| Crystal | Symmetry | Theory | States at the Fermi level [per eV per atom] |
|---|---|---|---|
| PdPt14As | Amm2, orthorhombic | r²SCAN | 1.07 |
| SrAgGa3 | Cmcm, orthorhombic | r²SCAN | 0.32 |
| Pd3AgB | Amm2, orthorhombic | r²SCAN | 0.31 |
| Sc13Al2 | P-1, triclinic | r²SCAN | 0.98 |
| MgIr | C2/m, monoclinic | r²SCAN | 0.28 |
| K4Ce3HfS8 | R-3m, rhombohedral | r2SCAN+rVV10 | 0.43 |
| LaTe3 (lanthanum tritelluride) | Cmcm, orthorhombic | r2SCAN+rVV10 | 0.20 |
| CaAg8 | I4/mmm, tetragonal | r²SCAN | 0.37 |
| V2WSe6 | C2/m, monoclinic | r2SCAN+rVV10 | 0.26 |
| LaMg2Zn3 | P6/mmm | r²SCAN | 0.40 |
| Zr15N16 | P-1 | r²SCAN | 0.29 |
| Ba4IrGa3 | Pmm2, orthorhombic | r²SCAN | 0.79 |
| Ba3AgBi6Se13 | P21/m, monoclinic | r2SCAN+rVV10 | 0.23 |
| LaCoPd2Ga4 | R-3m, rhombohedral | r²SCAN | 0.41 |
| Ag5InTe6 | C2/m, monoclinic | r2SCAN+rVV10 | 0.40 |
| Y2PtGe6 | Amm2, orthorhombic | r²SCAN | 0.23 |
| RuPt2 | Cmcm | r²SCAN | 1.14 |
| 6R-calcium digermanide | - | r²SCAN | 0.11 |
| AgSbTeSe | Cm, monoclinic | r2SCAN+rVV10 | 0.018 |